Task: estimate the GGA-PBEsol result for HgSbSe2 (space group R-3m, no. 166).
Answer: cell volume V (hexagonal axes, Z = 3) 305.2 Å³

Q: What does r2SCAN meta-GGA give for norbergite-type Al3BO6?
A: The volume of the conventional unit cell (Z = 4) is 330.4 Å³.

Task: estimate the GGA-PBEsol result for ScPd5S (space group P4/mmm, no. 123).
Answer: unit cell volume (Z = 1) 106.7 Å³ and volume per atom 15.24 Å³

Q: What does GGA-PBEsol give for CsSnBrI2 perovskite (space group P4/mmm)?
A: The volume of the conventional unit cell is 219.7 Å³, the number of formula units Z is 1 and the volume per atom is 43.94 Å³.

Task: estimate the PBE+D3(BJ) result for α-stannous oxide.
Answer: conventional cell volume 70.08 Å³ and number of atoms in the cell 4

Q: What does MACE-MPA-0 (machine-learned potential) give for NaTePO5 (space group P-1, no. 2)?
A: The unit cell volume is 230.9 Å³ and the number of atoms in the cell is 16.

Task: estimate the GGA-PBEsol result for BaGaAlO4 (space group P63).
Answer: cell volume V (14 atoms) 213.2 Å³

Task: estimate the r2SCAN meta-GGA result for GeNb2O6 (space group R3m, no. 160).
Answer: unit-cell volume (hexagonal axes) 1101 Å³ and number of atoms in the cell 81

Q: What does r2SCAN meta-GGA give for MnFe2Ga3 (space group P4/mmm, no. 123)?
A: The cell volume (Z = 1) is 81.06 Å³.

Task: estimate the vdW-DF3-opt2 result for CsCl-type TiFe.
Answer: unit cell volume (2 atoms) 25.12 Å³ and volume per atom 12.56 Å³

Q: What does GGA-PBE give for AgLiSb2F12 (space group R-3m, no. 166)?
A: The volume of the conventional unit cell (hexagonal axes) is 852.5 Å³, the number of formula units Z is 3 and the volume per atom is 17.76 Å³.

Q: What does PET-MAD-S 1.6 (machine-learned potential) give for Hf3Zr3PtSb2 (space group P-62m)?
A: The unit cell volume is 195.4 Å³ and the number of atoms in the cell is 9.

Task: estimate the r2SCAN+rVV10 result for In2SiF8 (space group C2/m, no. 12).
Answer: unit cell volume 316.6 Å³, number of atoms in the cell 22 and volume per atom 14.39 Å³

Task: estimate the r2SCAN+U result for LiVF6 (space group R-3, no. 148).
Answer: unit cell volume (hexagonal axes, Z = 3) 288.2 Å³ and volume per atom 12.01 Å³

Task: estimate the GGA-PBEsol result for La2Y3LuO9 (space group P3m1, no. 156).
Answer: unit cell volume 210.3 Å³, number of atoms in the cell 15 and volume per atom 14.02 Å³

Q: What does r2SCAN+rVV10 give for Al7AsSb6 (space group I-4m2)?
A: The unit cell volume (Z = 2) is 789.7 Å³ and the volume per atom is 28.20 Å³.

Q: What does r2SCAN meta-GGA give for lead monoxide (PbO) (space group P42/mnm, no. 136)?
A: The unit cell volume (Z = 4) is 153.3 Å³.

Task: estimate the PET-MAD-S 1.6 (machine-learned potential) result for BiAsSe3 (space group P21/m).
Answer: conventional cell volume 279.2 Å³ and number of formula units Z 2

Task: estimate the r2SCAN meta-GGA result for SrCaHfZrO6 (space group F-43m, no. 216).
Answer: volume of the conventional unit cell 555.5 Å³ and number of atoms in the cell 40

Task: estimate the r2SCAN meta-GGA result for Ti5Al2C3 MAX phase.
Answer: unit cell volume (hexagonal axes) 394.4 Å³, number of formula units Z 3 and volume per atom 13.15 Å³

Q: What does GGA-PBEsol give for rock-salt strontia (space group Fm-3m, no. 225)?
A: The unit cell volume (8 atoms) is 135.3 Å³.

Task: estimate the GGA-PBEsol result for Ag5Ga2 (space group P-1, no. 2).
Answer: unit cell volume (7 atoms) 114.8 Å³

Task: estimate the GGA-PBEsol result for AlGaO3 (space group R-3, no. 148).
Answer: unit cell volume (hexagonal axes) 274.2 Å³ and number of atoms in the cell 30

Task: estimate the GFN1-xTB (tight binding) result for Nb2S3Se (space group P3m1, no. 156).
Answer: unit cell volume 98.93 Å³ and number of atoms in the cell 6

Q: What does r2SCAN+U give for Mn2SbO2(AsO4) (space group Pnma, no. 62)?
A: The unit-cell volume is 554.4 Å³, the number of atoms in the cell is 40 and the volume per atom is 13.86 Å³.

Task: estimate the r2SCAN+U+rVV10 result for KCd2MnBr8 (space group P-1, no. 2).
Answer: unit cell volume (Z = 1) 369.5 Å³

Q: What does PET-OMAD-S (machine-learned potential) give for Al7PBi2Sb4 (space group R3m, no. 160)?
A: The unit cell volume (hexagonal axes, Z = 3) is 1197 Å³.

Task: estimate the r2SCAN meta-GGA result for Pt3Pd2Cu (space group P-3m1, no. 164).
Answer: conventional cell volume (Z = 1) 87.55 Å³

Q: What does GGA-PBEsol give for In2Al3P2As3 (space group Imm2, no. 44)?
A: The unit cell volume is 476.5 Å³ and the number of formula units Z is 2.

Task: estimate the GGA-PBEsol result for Ga3AsN2 (space group I-4m2, no. 119).
Answer: unit cell volume 174.4 Å³, number of formula units Z 2 and volume per atom 14.53 Å³

Task: estimate the r2SCAN meta-GGA result for NbMo8 (space group I4/mmm, no. 139).
Answer: unit-cell volume 286.0 Å³ and number of atoms in the cell 18

Q: What does r2SCAN+rVV10 give for CaGeN2 (space group I-42d, no. 122)?
A: The conventional cell volume (Z = 4) is 207.8 Å³.